When ThTe2 (P-3m1) is calculated with r2SCAN+rVV10, the ρ is 6.74 g/cc, the energy relative to competing phases is 79 meV/atom and the cohesive energy is 5.16 eV per atom. When YSeS (P21/c) is calculated with r2SCAN+rVV10, the ρ is 5.19 g/cc, the energy relative to competing phases is 27 meV/atom, the cohesive energy is 5.31 eV per atom and the D(E$_F$) is 0.08 per eV per atom. We ran r2SCAN+rVV10 on CsMnPO$_4$ (Pna2$_1$) and found that its ρ is 3.90 g/cc, its energy relative to competing phases is -31 meV/atom and its cohesive energy is 5.17 eV per atom. When KBiHf$_2$O$_6$ (P2$_1$/m) is calculated with DFT-PBE, the ρ is 8.31 g/cc, the energy relative to competing phases is 32 meV/atom and the cohesive energy is 6.10 eV per atom. We ran r2SCAN+D4 on SbNS$_2$Cl$_6$ (Immm) and found that its ρ is 2.66 g/cc and its energy relative to competing phases is 75 meV/atom. When ThP$_2$ (P4/nmm) is calculated with DFT-r2SCAN, the ρ is 7.38 g/cc, the energy relative to competing phases is 96 meV/atom, the cohesive energy is 5.41 eV per atom and the D(E$_F$) is 0.32 per eV per atom. We ran DFT-PBE on TaTiSi2 (Cmmm) and found that its ρ is 7.703 g/cc, its mean nearest-neighbour distance is 2.577 Å, its a is 3.569 Å, its b-axis length is 4.571 Å, its c is 7.532 Å and its average nearest-neighbor distance at the 12-coordinate Ta site is 2.840 Å. We ran r2SCAN+rVV10 on KBa2NPo (Cmcm) and found that its ρ is 5.33 g/cc, its energy relative to competing phases is 19 meV/atom and its cohesive energy is 3.57 eV per atom. We ran DFT-PBE on iron(II) oxide (FeO) (P4/nmm) and found that its ρ is 6.07 g/cc, its energy relative to competing phases is 237 meV/atom, its cohesive energy is 4.88 eV per atom and its D(E$_F$) is 0.49 per eV per atom. Experimentally, FeO (Fm-3m) has a density of 5.75 g/cm³ and a cohesive energy of 4.84 eV per atom. When CsRa2SbBr2 (P-3m1) is calculated with r2SCAN+rVV10, the ρ is 5.22 g/cc, the energy relative to competing phases is 26 meV/atom and the cohesive energy is 3.44 eV per atom. We ran DFT-r2SCAN on ScCo$_2$Sn (Fm$\bar{3}$m) and found that its ρ is 7.78 g/cc, its energy relative to competing phases is -27 meV/atom, its cohesive energy is 4.55 eV per atom and its D(E$_F$) is 0.26 per eV per atom. When Ru$_7$B$_3$ (P6$_3$mc) is calculated with DFT-PBE, the ρ is 10.66 g/cc, the energy relative to competing phases is 63 meV/atom, the cohesive energy is 6.74 eV per atom and the D(E$_F$) is 0.88 per eV per atom. When it is measured, the density is 10.789 g/cm³ (X-ray). When NaCrTe2 (Fd-3m) is calculated with DFT-r2SCAN, the ρ is 5.28 g/cc, the energy relative to competing phases is 34 meV/atom and the cohesive energy is 3.01 eV per atom. We ran DFT-r2SCAN on K$_3$YIr$_2$O$_9$ (P6$_3$/mmc) and found that its ρ is 5.54 g/cc and its cohesive energy is 4.79 eV per atom. We ran DFT-PBE on potassium trisulfide (K$_2$S$_3$) (Cmc2$_1$) and found that its ρ is 2.03 g/cc, its energy relative to competing phases is -7 meV/atom and its cohesive energy is 2.99 eV per atom. In experiments on it, the density is 2.1 g/cm³. We ran r2SCAN+rVV10 on K$_2$PoTe$_2$ (Cmce) and found that its ρ is 4.89 g/cc, its energy relative to competing phases is -30 meV/atom and its cohesive energy is 2.71 eV per atom.